Computed values

Formula  Symmetry  System  Method  Remark  Result  lab value
SrAu3Ge2  C2/m  -  r²SCAN  -  convex hull distance ΔE_hull 63 meV atom⁻¹; cohesive energy 3.70 eV/atom; Fermi-level density of states 0.37 per eV per atom; Sommerfeld constant without mass enhancement 5.22 mJ/(mol K²); theoretical density 10.67 g/cm3; ΔHf (incl. SOC) -0.402 eV/atom  -
Y2AgO4  I4/mmm  -  r²SCAN  -  convex hull distance ΔE_hull 121 meV atom⁻¹; cohesive energy 5.91 eV/atom; Fermi-level density of states 0.07 per eV per atom; Sommerfeld constant without mass enhancement 1.19 mJ/(mol K²); theoretical density 6.25 g/cm3  -
zircon-type ScVO4  -  -  r²SCAN  -  average linear CTE at room temperature 5.276 ×10⁻⁶ K⁻¹; heat-capacity-weighted average of the mode Grüneisen parameters at room temperature 1.006; Cp (300 K) 109.80 J/(mol K); entropy at 298.15 K 107.40 J/(mol K)  linear thermal expansion coefficient = 4.05 10⁻⁶/K (zircon, along a, 293 to 1473 K, high-temperature XRD)
ScTi4N5  Immm  -  r²SCAN, harmonic  -  band-edge frequency ratio f_upper/f_lower of the first phononic bandgap calculated with r2SCAN (1 if no gap exists) 1.09; zero-point energy (ZPE) calculated with r2SCAN 73.2 meV atom⁻¹; harmonic vibrational entropy at 298 K from r2SCAN 150 J/(mol K)  -
Co2Fe  C2/c  +1.2% uniaxial strain along [010]  PBEsol+DMFT  -  linear specific heat coefficient γ 34.35 mJ/(mol K²)  -
ZnRhTe  F-43m  -2.4% biaxial strain in the (110) plane  PBEsol+DMFT  -  linear specific heat coefficient γ 3.357 mJ/(mol K²)  -
Nb7Ga3  C2/m  -  r²SCAN  -  convex hull distance ΔE_hull 75 meV atom⁻¹; cohesive energy 5.62 eV/atom; Fermi-level density of states 0.61 per eV per atom; Sommerfeld constant without mass enhancement 14.4 mJ/(mol K²); theoretical density 8.38 g/cm3  -
La2CuTe4  P21/m  -  r²SCAN+rVV10  -  convex hull distance ΔE_hull 34 meV atom⁻¹; cohesive energy 4.60 eV/atom; Fermi-level density of states 0.11 per eV per atom; Sommerfeld constant without mass enhancement 1.89 mJ/(mol K²); theoretical density 6.71 g/cm3; ΔHf (incl. SOC) -1.367 eV/atom  Cu0.5LaTe2 (alloy, orthorhombic, Pbcm): density = 6.84 g/cm³ (X-ray density)
ZrTi3Mo2  P4/mmm  -  r²SCAN  -  convex hull distance ΔE_hull 83 meV atom⁻¹; cohesive energy 5.17 eV/atom; Fermi-level density of states 1.55 per eV per atom; Sommerfeld constant without mass enhancement 21.90 mJ/(mol K²); theoretical density 6.83 g/cm3  -
Sc3ZnO  Pm-3m  -  r²SCAN, harmonic, at constant volume  -  CV(298 K) from r2SCAN harmonic phonons 109.0 J/(mol K)  -
Ti2Se3  R-3c  -  r²SCAN  -  convex hull distance ΔE_hull 51 meV atom⁻¹; cohesive energy 4.70 eV/atom; Fermi-level density of states 0.21 per eV per atom; Sommerfeld constant without mass enhancement 2.45 mJ/(mol K²); theoretical density 5.27 g/cm3  -
V3Cr5C4O4  Cm  -  PBEsol+DMFT  -  linear specific heat coefficient γ 74.94 mJ/(mol K²)  -
AgAl3As2Te2  P-4m2  -  GGA-PBEsol  -  wavenumber of the lowest-lying optical phonon at the Brillouin zone centre (negative if imaginary) 31.65 1/cm; average linear CTE at room temperature 4.571 ×10⁻⁶ K⁻¹; heat-capacity-weighted average of the mode Grüneisen parameters at room temperature 0.567; Cp (300 K) 183.76 J/(mol K); entropy at 298.15 K 277.92 J/(mol K)  -
Y2NiZn  Amm2  -  PBEsol+DMFT  -  linear specific heat coefficient γ 9.468 mJ/(mol K²)  -
melt-quenched amorphous Ta0.6Ba0.4O1.9  -  -  r²SCAN+rVV10  a learned potential made the glass  vibrational entropy (300 K) 2.93 k_B per atom; zero-point vibrational energy 63.2 meV atom⁻¹  -
RuRhGaSn  F-43m  -  r²SCAN  -  convex hull distance ΔE_hull 92 meV atom⁻¹; cohesive energy 4.81 eV/atom; Fermi-level density of states 0.36 per eV per atom; Sommerfeld constant without mass enhancement 3.40 mJ/(mol K²); theoretical density 10.78 g/cm3; ΔHf (incl. SOC) -0.350 eV/atom  -
HfFeAuSi2  I-4m2  -  PBEsol+DMFT  -  linear specific heat coefficient γ 12.230 mJ/(mol K²)  -
Mg3Ni4Ga2  C2/m  -  r²SCAN  -  convex hull distance ΔE_hull 117 meV atom⁻¹; cohesive energy 3.50 eV/atom; Fermi-level density of states 0.48 per eV per atom; Sommerfeld constant without mass enhancement 10.08 mJ/(mol K²); theoretical density 5.49 g/cm3  -
Ag3Zn3Ga2  C2/m  -  r²SCAN  -  convex hull distance ΔE_hull 59 meV atom⁻¹; cohesive energy 2.32 eV/atom; Fermi-level density of states 0.26 per eV per atom; Sommerfeld constant without mass enhancement 4.88 mJ/(mol K²); theoretical density 8.47 g/cm3  -
Sr3La2PuTe6  C2/m  -  r²SCAN+rVV10  -  convex hull distance ΔE_hull 38 meV atom⁻¹; cohesive energy 4.59 eV/atom; Fermi-level density of states 0.47 per eV per atom; Sommerfeld constant without mass enhancement 13.4 mJ/(mol K²); theoretical density 6.16 g/cm3; ΔHf (incl. SOC) -1.812 eV/atom  -
K3P  P63/mmc  -  GGA-PBEsol  -  wavenumber of the lowest-lying optical phonon at the Brillouin zone centre (negative if imaginary) 60.04 1/cm; average linear CTE at room temperature 35.57 ×10⁻⁶ K⁻¹; linear thermal expansivity along c at room temperature 32.92 ×10⁻⁶ K⁻¹; heat-capacity-weighted average of the mode Grüneisen parameters at room temperature 1.397; Cp (300 K) 101.64 J/(mol K); entropy at 298.15 K 182.52 J/(mol K)  -
Ga3Si6P3N16  P1  -  r²SCAN, quasi-harmonic to first order, at constant pressure, with the electrons' part, if any  -  r2SCAN isobaric heat capacity at room temperature 392 J/(mol K)  -
Ti6P2N  C2/m  -  r²SCAN  -  convex hull distance ΔE_hull 23 meV atom⁻¹; cohesive energy 5.66 eV/atom; Fermi-level density of states 0.69 per eV per atom; Sommerfeld constant without mass enhancement 14.58 mJ/(mol K²); theoretical density 4.85 g/cm3  -
SrAu2InGa  I-4m2  -  r²SCAN  -  convex hull distance ΔE_hull 46 meV atom⁻¹; cohesive energy 3.37 eV/atom; Fermi-level density of states 0.48 per eV per atom; Sommerfeld constant without mass enhancement 5.60 mJ/(mol K²); theoretical density 9.48 g/cm3; ΔHf (incl. SOC) -0.612 eV/atom  -
V4ZnAlN2  P-6m2  -  r²SCAN  -  convex hull distance ΔE_hull 71 meV atom⁻¹; cohesive energy 4.99 eV/atom; Fermi-level density of states 0.40 per eV per atom; Sommerfeld constant without mass enhancement 7.52 mJ/(mol K²); theoretical density 5.78 g/cm3  -
Zr4NiCu  P4/mcc  -  r²SCAN  -  convex hull distance ΔE_hull 6 meV atom⁻¹; cohesive energy 5.43 eV/atom; Fermi-level density of states 0.91 per eV per atom; Sommerfeld constant without mass enhancement 12.90 mJ/(mol K²); theoretical density 7.22 g/cm3  -
Ca5LaTl6  Cmmm  -  r²SCAN  -  convex hull distance ΔE_hull 0.0 meV atom⁻¹; cohesive energy 2.77 eV/atom; Fermi-level density of states 0.50 per eV per atom; Sommerfeld constant without mass enhancement 14.2 mJ/(mol K²); theoretical density 7.42 g/cm3; ΔHf (incl. SOC) -0.587 eV/atom  -
Co  Fm-3m  -  PBEsol+DMFT  -  linear specific heat coefficient γ 10.78 mJ/(mol K²)  Co (P63/mmc): Sommerfeld coefficient = 4.5 mJ/(mol K²)
V3Ru2  P4/mmm  -  PBEsol+DMFT  -  linear specific heat coefficient γ 15.850 mJ/(mol K²)  -
GaAl5P3As3  Pmm2  -  r²SCAN  -  wavenumber of the lowest-lying optical phonon at the Brillouin zone centre (negative if imaginary) 79.96 1/cm; average linear CTE at room temperature 3.895 ×10⁻⁶ K⁻¹; heat-capacity-weighted average of the mode Grüneisen parameters at room temperature 0.590; Cp (300 K) 257.5 J/(mol K); entropy at 298.15 K 294.6 J/(mol K)  -
Ba4PtTi2O10  Cmce  -  r²SCAN  -  phonon contribution to the entropy (T = 50 K) 42 J/(mol K); phonon contribution to the entropy (T = 100 K) 131 J/(mol K); phonon contribution to the entropy (T = 200 K) 291 J/(mol K); phonon contribution to the entropy (T = 298 K) 416 J/(mol K); phonon contribution to the entropy (T = 600 K) 680 J/(mol K); phonon contribution to the entropy (T = 1000 K) 887 J/(mol K)  -
AlNi6Ga  P4/mmm  -  PBEsol+DMFT  -  linear specific heat coefficient γ 45.536 mJ/(mol K²)  -